{"formula": "Ni₁₂SnGe₃", "sg": "P4/mmm", "xc": "r2SCAN", "net spin magnetisation including spin-orbit coupling [μB per formula unit]": 0.41}
{"formula": "Ca₆PtBi₂", "sg": "P6̄2m", "xc": "r2SCAN+rVV10", "net spin magnetisation including spin-orbit coupling [μB per formula unit]": 0.59}
{"formula": "Sc₅Au₂", "sg": "Ibam", "xc": "r2SCAN", "net spin magnetisation including spin-orbit coupling [μB per formula unit]": 1.04}
{"formula": "Ce5Hf2O12", "sg": "C2/m", "xc": "r2SCAN+U", "net spin magnetisation including spin-orbit coupling [μB per formula unit]": 3.94}
{"formula": "KNa9Tl3", "sg": "C2/m", "xc": "r2SCAN", "net spin magnetisation including spin-orbit coupling [μB per formula unit]": 0.17}
{"formula": "K₂Na₂AcO₄", "sg": "C2/m", "xc": "r2SCAN", "net spin magnetisation including spin-orbit coupling [μB per formula unit]": 0.67}
{"formula": "TlCu₃Br₈", "sg": "Pm", "xc": "r2SCAN+U+rVV10", "net spin magnetisation including spin-orbit coupling [μB per formula unit]": 1.74}
{"formula": "La4GaBiO", "sg": "Cmcm", "xc": "r2SCAN+rVV10", "net spin magnetisation including spin-orbit coupling [μB per formula unit]": 1.38}
{"formula": "CuCo₅Te₈", "sg": "F4̄3m", "xc": "r2SCAN", "net spin magnetisation including spin-orbit coupling [μB per formula unit]": 2.19}
{"formula": "Y₂Ti₃Sn₄", "sg": "Pnma", "xc": "r2SCAN", "net spin magnetisation including spin-orbit coupling [μB per formula unit]": 2.87}
{"formula": "La₁₂In₃Sn", "sg": "P4/mmm", "xc": "r2SCAN", "net spin magnetisation including spin-orbit coupling [μB per formula unit]": 1.40}
{"formula": "CeIr₃", "sg": "P6₃/mmc", "xc": "r2SCAN", "net spin magnetisation including spin-orbit coupling [μB per formula unit]": 0.08}
{"formula": "PbCu₄(AsO₄)₃", "sg": "P1̄", "xc": "r2SCAN", "net spin magnetisation including spin-orbit coupling [μB per formula unit]": 1.99}
{"formula": "Rb₄LiPu₃O₁₂", "sg": "I4/m", "xc": "r2SCAN+U", "net spin magnetisation including spin-orbit coupling [μB per formula unit]": 2.75}
{"formula": "La₁₄Co₃Au₆", "sg": "P3m1", "xc": "r2SCAN", "net spin magnetisation including spin-orbit coupling [μB per formula unit]": 0.36}
{"formula": "V₅Mo₄Au", "sg": "P4/mmm", "xc": "r2SCAN", "net spin magnetisation including spin-orbit coupling [μB per formula unit]": 1.98}